First-principles data

[DFT (r2SCAN)] monoclinic AuGeAs in C2: quadrupole coupling size (As) = 81.5 MHz, highest NQR line (As) = 41.3 MHz
[r²SCAN+rVV10] monoclinic C₂H₄F₇OSb in P2₁/c: quadrupole coupling size (O) = 7.57 MHz, highest NQR line (O) = 2.15 MHz
[DFT (r2SCAN)] tetragonal Sc₂MgCo₂ in P4/m: quadrupole coupling size (Co) = 23.9 MHz, highest NQR line (Co) = 5.10 MHz
[DFT (r2SCAN)] tetragonal Sc₂RuAg₃ in P4/mmm: quadrupole coupling size (Ru) = 53.6 MHz, highest NQR line (Ru) = 16.1 MHz
[r²SCAN+U] monoclinic SrMoSiO₅ in C2/c: quadrupole coupling size (Mo) = 6.88 MHz, highest NQR line (Mo) = 1.83 MHz, field gradient Vzz (Si) = 0.64 ×10²¹ V/m², field gradient's asymmetry (Si) = 0.32
[r²SCAN+rVV10] tetragonal Ba₄BiSbO in I4mm: quadrupole coupling size (Sb) = 35.7 MHz, highest NQR line (Sb) = 10.7 MHz, field gradient Vzz (O) = 2.79 ×10²¹ V/m², field gradient's asymmetry (O) = 0.00, quadrupole coupling size (O) = 1.73 MHz, highest NQR line (O) = 0.518 MHz
[DFT (r2SCAN)] tetragonal BaCa₂Mg in P4mm: quadrupole coupling size (Mg) = 0.566 MHz, highest NQR line (Mg) = 0.170 MHz
[DFT (r2SCAN)] tetragonal La₂Ni₄InGe₃ in P4̄m2: quadrupole coupling size (In) = 193 MHz, highest NQR line (In) = 32.1 MHz
[DFT (r2SCAN)] orthorhombic NaLiYb₂F₈ in Cmcm: quadrupole coupling size (Li) = 0.204 MHz, highest NQR line (Li) = 0.103 MHz
[DFT (r2SCAN)] orthorhombic CaIrGa in Pnma: quadrupole coupling size (Ga) = 20.4 MHz, highest NQR line (Ga) = 10.5 MHz
[DFT (r2SCAN)] tetragonal Mg₂ZrPd₃ in P4/mmm: quadrupole coupling size (Zr) = 19.9 MHz, highest NQR line (Zr) = 5.98 MHz
[DFT (r2SCAN)] orthorhombic LaMnNi₄ in Cmmm: quadrupole coupling size (Mn) = 57.8 MHz, highest NQR line (Mn) = 15.4 MHz
[DFT (r2SCAN)] hexagonal HfFe₃Ge₂ in P6₃/mmc: quadrupole coupling size (Ge) = 18.3 MHz, highest NQR line (Ge) = 3.05 MHz
[DFT (r2SCAN)] RbNa2AsO4 in I-42m: quadrupole coupling size (Na) = 4.25 MHz, highest NQR line (Na) = 2.12 MHz, field gradient Vzz (As) = -0.041 ×10²¹ V/m², field gradient's asymmetry (As) = 0.00, quadrupole coupling size (As) = 0.307 MHz, highest NQR line (As) = 0.154 MHz
[DFT (r2SCAN)] orthorhombic CaLaRhCu in Amm2: quadrupole coupling size (Cu) = 24.2 MHz, highest NQR line (Cu) = 13.9 MHz
[DFT (r2SCAN)] tetragonal ZrPt₅Ga in P4/mmm: quadrupole coupling size (Ga) = 2.63 MHz, highest NQR line (Ga) = 1.31 MHz